Formula, Symmetry, Functional, Remark, Result
anti-Ruddlesden-Popper Sr4Sb2O, I4/mmm, r2SCAN+SOC, -, intrinsic thermopower at 600 K -319 μV/K; intrinsic thermopower at 900 K -231 μV/K
SrPdF4, I4/mcm, r2SCAN+SOC, "The undoped crystal's own electrons and holes change the coefficient by 10 μV/K or more up to 10¹⁸ per cm³ at 900 K, and the second set's often at heavier doping and lower temperature too. Those values hang on the gap, and on giving electrons and holes the same relaxation time. r2SCAN usually makes a gap too narrow. HSE06 gives these bands a gap of 3.58 eV; The holes are so heavy that they may hop rather than move in bands, which the calculation assumes", "thermopower S (undoped, a direction, 900 K) -789 μV/K; Seebeck coefficient S_c of the undoped material at 900 K -943 μV/K"
Ca2Zn2As3, C2/m, r2SCAN+SOC, "The undoped crystal's own electrons and holes change the coefficient by 10 μV/K or more up to 10¹⁸ per cm³ at 600 K and up to 10¹⁹ at 900 K, and the second set's often at heavier doping and lower temperature too. Those values hang on the gap, and on giving electrons and holes the same relaxation time. r2SCAN usually makes a gap too narrow. HSE06 gives these bands a gap of 0.80 eV", Seebeck coefficient along the maximum-conductivity direction at zero doping and T = 300 K 167 μV/K; Seebeck coefficient along the maximum-conductivity direction at zero doping and T = 600 K 146 μV/K; Seebeck coefficient along the maximum-conductivity direction at zero doping and T = 900 K 147 μV/K; undoped Seebeck coefficient along the second-best conducting direction at 300 K -437 μV/K; undoped Seebeck coefficient along the second-best conducting direction at 600 K -193 μV/K; undoped Seebeck coefficient along the second-best conducting direction at 900 K -101 μV/K
RbC8, Fddd, HSE06+SOC, -, intrinsic thermopower at 300 K -5 μV/K; intrinsic thermopower at 600 K -11 μV/K; intrinsic thermopower at 900 K -16 μV/K
TlC3H2Se, P-1, HSE06+SOC, -, "Seebeck coefficient along the maximum-conductivity direction at zero doping and T = 900 K -764 μV/K; undoped Seebeck coefficient along the second-best conducting direction at 900 K 599 μV/K; Seebeck coeff. (intrinsic, 3rd most conductive direction, 900 K) -46 μV/K"
chalcopyrite CdGeAs2, -, r2SCAN+SOC, "The undoped crystal's own electrons and holes change the coefficient by 10 μV/K or more up to 10¹⁹ per cm³ at 600 K and up to 10¹⁹ at 900 K, and the second set's often at heavier doping and lower temperature too. Those values, of which some even have their sign reversed, hang on the gap, and on giving electrons and holes the same relaxation time. r2SCAN usually makes a gap too narrow. HSE06 gives these bands a gap of 0.52 eV", "thermopower S (undoped, a direction, 300 K) -202 μV/K; thermopower S (undoped, a direction, 600 K) -112 μV/K; thermopower S (undoped, a direction, 900 K) -85 μV/K; Seebeck coefficient S_c of the undoped material at 300 K -140 μV/K; Seebeck coefficient S_c of the undoped material at 600 K -107 μV/K; Seebeck coefficient S_c of the undoped material at 900 K -85 μV/K"
orthorhombic Ba2TeSe3, "Immm, No. 71", HSE06+SOC, -, Seebeck coefficient S_c of the undoped material at 300 K 11 μV/K; Seebeck coefficient S_c of the undoped material at 600 K 23 μV/K; Seebeck coefficient S_c of the undoped material at 900 K 33 μV/K
rhombohedral RbPt2S3, "R-3m, No. 166", r2SCAN+SOC, "The undoped crystal's own electrons and holes change the coefficient by 10 μV/K or more up to 10¹⁸ per cm³ at 900 K, and the second set's often at heavier doping and lower temperature too. Those values hang on the gap, and on giving electrons and holes the same relaxation time. r2SCAN usually makes a gap too narrow. HSE06 gives these bands a gap of 2.07 eV", intrinsic thermopower at 900 K -655 μV/K
RuSbP, Pmn21, HSE06+SOC, -, Seebeck coefficient S_c of the undoped material at 300 K 608 μV/K; Seebeck coefficient S_c of the undoped material at 600 K 350 μV/K; Seebeck coefficient S_c of the undoped material at 900 K 261 μV/K
trigonal CaAl2Si2, "P-3m1, No. 164", r2SCAN+SOC, "The undoped crystal's own electrons and holes change the coefficient by 10 μV/K or more up to 10²⁰ per cm³ at 300 K, up to 10²⁰ at 600 K and up to 10²¹ at 900 K, and the second set's often at heavier doping and lower temperature too. Those values, of which some even have their sign reversed, hang on the overlap, and on giving electrons and holes the same relaxation time. r2SCAN can close a real gap. HSE06 gives these bands no gap", intrinsic thermopower at 300 K -25 μV/K; intrinsic thermopower at 600 K -35 μV/K; intrinsic thermopower at 900 K -40 μV/K
orthorhombic BaAg2SnS4, "I222, No. 23", r2SCAN+SOC, "The undoped crystal's own electrons and holes change the coefficient by 10 μV/K or more up to 10¹⁸ per cm³ at 900 K, and the second set's often at heavier doping and lower temperature too. Those values hang on the gap, and on giving electrons and holes the same relaxation time. r2SCAN usually makes a gap too narrow. HSE06 gives these bands a gap of 1.38 eV", intrinsic thermopower at 600 K -140 μV/K; intrinsic thermopower at 900 K -81 μV/K
rhombohedral ZnO, "R3m, No. 160", r2SCAN+SOC, "The undoped crystal's own electrons and holes change the coefficient by 10 μV/K or more up to 10¹⁸ per cm³ at 900 K, and the second set's often at heavier doping and lower temperature too. Those values hang on the gap, and on giving electrons and holes the same relaxation time. r2SCAN usually makes a gap too narrow. HSE06 gives these bands a gap of 2.47 eV", intrinsic thermopower at 900 K -526 μV/K